Q: What does HSE06 hybrid DFT give for PbSnCaSrTe₄ (P2/m)?
A: The minimum first-shell coordination distance d_min of Pb is 3.288 angstrom and the largest Pb–ligand distance in the first coordination shell is 3.293 angstrom.